Simulation summary

When SrZnF4 (I41/a) is calculated with r2SCAN, the n-type DOS effective mass is 0.56 mₑ, the effective density of states in the conduction band at 300 K is 1.1e+19 per cm³, the energy offset of the second conduction band from the first is 3.15 eV, the effective mass of holes is 11 mₑ, the hole DOS effective mass is 9.3 mₑ and the effective valence band density of states (300 K) is 7.2e+20 per cm³. We ran PBEsol on Al3BN2As2 (No. 8) and found that its mean atomic volume is 14 Å^3/atom. When a MoO3(100)/CaMg2As2(0001) heterostructure is calculated with r2SCAN+rVV10 with HSE06 band edges, the VBM of the film relative to the substrate is -2.57 eV and the CBM of the film relative to the substrate is -1.21 eV. When LaSe2 (No. 71) (biaxially strained by +0.75% in the (010) plane) is calculated with optB88-vdW, the elastic strain energy is 0.786 meV per atom and the average in-plane stress (σ_xx + σ_yy)/2 (tensile > 0) is 0.559 GPa. We ran HSE06 + SOC on electrons in AgAlSnS4 (Imma) and found that its peak τ-scaled power factor σS²/τ at 300 K is 2.9 ×10¹⁰ W/(m K² s), its peak τ-scaled power factor σS²/τ at 600 K is 11 ×10¹⁰ W/(m K² s) and its peak τ-scaled power factor σS²/τ at 900 K is 22 ×10¹⁰ W/(m K² s). We ran r2SCAN+rVV10 on TlLaGeS4 (No. 11) and found that its distance to the convex hull is 0.0 meV per atom, its cohesive energy of the solid is 4.52 eV/atom, its density is 5.01 g/cc and its formation enthalpy with spin-orbit coupling is -1.216 eV/atom. When ordered In0.25Al0.75Sb (No. 215) (under 2 GPa) is calculated with r2SCAN (remark: without LO-TO splitting), the highest Γ-point phonon frequency is 338 cm^-1. When a missing Mg atom (v_{Mg}) in CaMg3SiN4 (No. 88) (crystallographic site 16f, atomic coordinates (0.02, 0.09, 0.06)) is calculated with r2SCAN with HSE06 band edges, the E(2-/-) - E_VBM is 1.43 eV and the E_CBM - E(2-/-) is 2.28 eV. When V2Fe3Si (No. 194) is calculated with r2SCAN, the mean V Bader volume is 10.7 Å^3, the mean Fe Bader volume is 12.4 Å^3 and the mean Si Bader volume is 14.0 Å^3. We ran r2SCAN + SOC on electrons as charge carriers in apatite-type Sr10(PO4)6S and found that its thermoelectric power at 600 K and a carrier density of 1e+18 cm⁻³ is -580 uV/K, its thermoelectric power at 600 K and a carrier density of 1e+19 cm⁻³ is -383 uV/K, its thermoelectric power at 600 K and a carrier density of 1e+20 cm⁻³ is -198 uV/K and its thermoelectric power at 600 K and a carrier density of 1e+21 cm⁻³ is -52 uV/K. We ran r2SCAN on the (100) face of Sc3TaRu4 (No. 139) and found that its surface energy σ is 2.4 J/m2. We ran PBEsol on TiSiC2 (P3m1) (-3% uniaxial strain along [0001]) and found that its mean atomic volume is 11 Å^3/atom.